According to r²SCAN, CuMg$_2$GaSe$_4$ (I$\bar{4}$2m) has a hole polaron binding energy (Fröhlich model) of 36 meV and an electron Fröhlich polaron binding energy of 13 meV.